Mg2Ga2SeS4 (space group P-3m1), fluorine incorporated on the sulfur sublattice (F(S)), 2d position, fractional coordinates 1/3, 2/3, 0.81, growth conditions that best promote this defect
functional: r2SCAN+rVV10 with HSE06 band edges
formation energy ΔEf with the Fermi level at the center of the bandgap: 1.28 eV